Computed values

crystal, space group, method, result
GeHf3O8, Amm2, PBEsol, unit cell volume (Z = 2) 255.5 Å³
Mn8Pt, I4/mmm, r²SCAN, unit cell volume 198.5 Å³; number of atoms in the cell 18
Al2AsIn2N2P, P1, CHGNet 0.3.0 (machine-learned potential), unit cell volume (8 atoms) 145.6 Å³; volume per atom 18.20 Å³
HfZrO4, Pmmn, PET-OMat-S (machine-learned potential), unit cell volume 136.8 Å³; number of atoms in the cell 12; volume per atom 11.40 Å³
In2PdPtTi2, P-6m2, PBEsol, unit cell volume 101.4 Å³; number of formula units Z 1
Cm2ReO5, I4/m, r²SCAN, unit cell volume (32 atoms) 453.1 Å³
Al3CoGa2Sc3, P-62m, r2SCAN+rVV10, unit cell volume 151.6 Å³; number of atoms in the cell 9
Mn3NiPt4, Cmmm, MACE-MPA-0 (machine-learned potential), unit cell volume 232.9 Å³; number of formula units Z 2; volume per atom 14.55 Å³